Calculated properties

When Pt2GeSi (No. 129) is calculated with PET-OMat-S (machine-learned potential), the frequency of the lowest Γ-point optical mode (negative values denote imaginary frequencies) is 52.55 cm⁻¹.

When La6AsO12 (No. 148) is calculated with r²SCAN, the ρλ along the worst axis is 96.8 ×10⁻¹⁶ Ω m² and the charge-current spin polarization Pj is -100 %.